Simulation summary

Q: What does DFT-r2SCAN give for NiCaSi (P4/nmm, no. 129)?
A: The cell volume V is 110.2 Å³ and the number of formula units Z is 2.

Task: estimate the DFT (LDA) result for ScGe₂SbTe₅ (P3m1, no. 156).
Answer: cell volume V 245.1 Å³ and number of formula units Z 1

Task: estimate the DFT-PBEsol result for Zn₄S₂SeTe (P3m1, no. 156).
Answer: cell volume V 176.2 Å³, number of atoms in the cell 8 and volume per atom 22.02 Å³

Task: estimate the rev-vdW-DF2 result for Sn₂Ge₆SeS₇ (Cm, no. 8).
Answer: cell volume V 706.7 Å³ and number of formula units Z 2